DFT results

Calculations on a NbNiAs(100) slab (space group Pnma, no. 62) (12.5 Å thick layer) with GGA-PBEsol yield an E_surf of 2.48 J/m2.
Calculations on a Ta2MoN3(010) slab (space group Pmc2_1, no. 26) (8.9 Å thick layer) with HISS (remark: doubtful: it includes the strain energy of another functional's geometry) yield an E_surf of 3.22 J/m2.
Calculations on a palladium monoselenide(210) slab (space group P4_2/m, no. 84) with r²SCAN yield an E_surf of 0.78 J/m2.
With r2SCAN+rVV10, we obtain for a SnC6P2H18Cl4(101) slab (space group P2_1/c, no. 14) an E_surf of 0.14 J/m2.
Calculations on a LaCu2Sb2(112) slab (space group P4/nmm, no. 129) with r2SCAN+rVV10 yield an E_surf of 0.76 J/m2.
Calculations on a Zn2Sn2As3P(101) slab (space group C2, no. 5) with r²SCAN yield an E_surf of 0.74 J/m2.
With r²SCAN, we obtain for the (10-11) surface of RaPo (space group P63/mmc) an E_surf of 0.44 J/m2.
With r2SCAN+U, we obtain for a Cu5O2(PO4)2(111) slab (space group P-1, no. 2) an E_surf of 0.64 J/m2.
With GGA-PBEsol, we obtain for a Sr2OPo(100) slab (space group P4/nmm, no. 129) (9.6 Å thick layer) an E_surf of 0.62 J/m2.
Calculations on a double perovskite barium ytterbium niobate(100) slab with r²SCAN yield an E_surf of 1.11 J/m2.
Calculations on the (122) surface of W2NiRh2Ir3 (space group Amm2) (no spin) with r²SCAN yield an E_surf of 2.96 J/m2.
With PET-OMat-S (machine-learned potential), we obtain for the (11-20) surface of SrCaNi3 (space group P3m1) (4.0 Å film) an E_surf of 0.88 J/m2.
Calculations on an ErHg3(10-10) slab (space group P6_3/mmc, no. 194) (outermost layer 2 Hg, subsurface ErHg) with r²SCAN yield an E_surf of 0.62 J/m2.
Calculations on a Ca2Ga2Se2S3(0001) slab (space group P-3m1, no. 164) with r²SCAN yield an E_surf of 0.03 J/m2.
With HSE, we obtain for a LaY4Al2(10-11) slab (space group R-3m, no. 166) (9.0 Å thick layer) (remark: doubtful: it includes the strain energy of another functional's geometry) an E_surf of 1.17 J/m2.
Calculations on a Sr2MgSb2(100) slab (space group Cmc2_1, no. 36) (9.5 Å thick layer) with GGA-PBEsol yield an E_surf of 0.80 J/m2.
With r²SCAN, we obtain for an YWN2(112) slab (space group Pnma, no. 62) (outermost layer N, subsurface N and YW) an E_surf of 1.84 J/m2.
Calculations on the (100) surface of YbGa2Al2 (space group I4/mmm) (6.2 Å film) with TM (remark: doubtful: the cell isn't fully relaxed) yield an E_surf of 1.24 J/m2.
Calculations on the (331) surface of Ir6Al2B (space group Fm-3m) with r²SCAN yield an E_surf of 2.43 J/m2.
Calculations on a HfTiN(11-20) slab (space group P3m1, no. 156) (12.4 Å thick layer) with r²SCAN yield an E_surf of 2.36 J/m2.
With r²SCAN, we obtain for a TaMo4N3(0001) slab (space group P-6m2, no. 187) an E_surf of 2.54 J/m2.
With BLYP, we obtain for the (110) surface of Nb2MnPd (space group P4/mmm) (8.1 Å film) (remark: doubtful: it includes the strain energy of another functional's geometry) an E_surf of 1.59 J/m2.
With r²SCAN, we obtain for the (20-23) surface of Zr3O (space group P6222) an E_surf of 1.89 J/m2.
With GGA-PBEsol, we obtain for a BeZnTe2(11-20) slab (space group P3m1, no. 156) (10.3 Å thick layer) an E_surf of 0.32 J/m2.